Simulation summary

According to r2SCAN+rVV10, silver bismuth neptunium sulfide (Ag₂Bi₂NpS₆) (C2/m) has a theoretical smallest direct gap of 0.80 eV and a theoretical band gap with SOC of 0.72 eV.
According to HSE06 hybrid DFT, Be₆S₅O (P31m) (+0.8% (0001) biaxial strain) has a theoretical smallest direct gap of 4.876 eV.